Computed values

HgZnSSe (P3m1) by Stillinger-Weber (force field) → unit cell volume (4 atoms) 95.07 Å³
SrIr3Si2 (Imma) by r2SCAN → unit cell volume (24 atoms) 398.9 Å³, volume per atom 16.62 Å³
Mg2HgZn5S8 (P3m1) by PBEsol → volume of the unit cell 331.5 Å³, number of formula units Z 1
AlB (R3m) by PBEsol → volume of the conventional unit cell (hexagonal axes) 133.4 Å³, number of atoms in the cell 12
β-Mo2N by PBEsol → unit cell volume 141.2 Å³, number of formula units Z 4, volume per atom 11.77 Å³
antifluorite K2Te by BEEF-vdW → unit cell volume (Z = 4) 573.0 Å³, volume per atom 47.75 Å³
GaAlPSb (R3m) by PBEsol → conventional cell volume (hexagonal axes) 294.5 Å³, number of atoms in the cell 12
In3AlP3Sb (Pmm2) by r2SCAN → unit cell volume 210.7 Å³, number of formula units Z 1, volume per atom 26.33 Å³
Lu5Ge3 (P63/mcm) by r2SCANh → volume of the unit cell 365.8 Å³, number of formula units Z 2, volume per atom 22.86 Å³
Ga4BP5 (I-4m2) by r2SCAN → unit cell volume 367.8 Å³, number of atoms in the cell 20
Ti5Cu (P4/mmm) by r2SCAN → volume of the unit cell (6 atoms) 97.64 Å³
Hf8SbTe7Se32 (C2/m) by LDA → cell volume (96 atoms) 2381 Å³, volume per atom 24.80 Å³
defect chalcopyrite CdGa2S4 by PET-OMAD-S (machine-learned potential) → cell volume 310.8 Å³, number of formula units Z 2, volume per atom 22.20 Å³
Al3BC3 (P63cm) by r2SCAN → conventional cell volume (Z = 6) 478.0 Å³
Ba3Fe2O5 (Immm) by CHGNet 0.3.0 (machine-learned potential) → volume of the conventional unit cell 352.2 Å³, number of atoms in the cell 20
ZnBe2S3 (Cc) by r2SCAN+rVV10 → cell volume V 760.8 Å³, number of formula units Z 8
TiMoN2 (P-6m2) by SevenNet-l3i5 (machine-learned potential) → cell volume V 40.85 Å³, number of atoms in the cell 4
SrCd2N2 (P-3m1) by PBEsol → volume of the unit cell 81.37 Å³, number of atoms in the cell 5
SrTbAl4 (R-3m) by r2SCAN → unit cell volume (hexagonal axes) 778.0 Å³, number of atoms in the cell 36, volume per atom 21.61 Å³
Sn3Pb3Si2 (P3m1) by PET-OMAD-S (machine-learned potential) → unit-cell volume 262.9 Å³, number of formula units Z 1, volume per atom 32.86 Å³
Rb2NbSeCl5 (I4mm) by PBEsol → conventional cell volume 508.3 Å³, number of atoms in the cell 18
La-123 (Ba2LaCu3O7) by PET-OMat-S (machine-learned potential) → unit cell volume (13 atoms) 185.0 Å³
Hf2Nb2Rh (I4/mmm) by r2SCAN → cell volume V (10 atoms) 182.3 Å³
Sn3IrPO4 (R3) by r2SCAN+rVV10 → unit-cell volume (hexagonal axes, Z = 3) 410.1 Å³
Cs2PbMnBr6 (P-3m1) by HSE06 (remark: doubtful: two programs disagree under PBEsol) → cell volume V (Z = 1) 396.2 Å³
AgBiP2S6 (P-1) by PBE+D3 → volume of the unit cell 426.4 Å³, number of formula units Z 2
AgAlTiS4 (C2) by r2SCAN → unit-cell volume (Z = 6) 965.3 Å³, volume per atom 22.98 Å³
In2Ga2Sn (P4/mbm) by r2SCAN → unit cell volume (10 atoms) 237.0 Å³
B1 ZrC by MS2 → unit-cell volume (Z = 4) 103.3 Å³
Sc3AlTe6 (Cmc21) by r2SCAN+rVV10 → volume of the conventional unit cell 1155 Å³, number of atoms in the cell 40, volume per atom 28.88 Å³
HgCd2S2Se (P3m1) by PBEsol → cell volume (6 atoms) 156.9 Å³, volume per atom 26.16 Å³
CuAg3Ga2Al2Te8 (C2) by r2SCAN → unit cell volume 953.7 Å³, number of atoms in the cell 32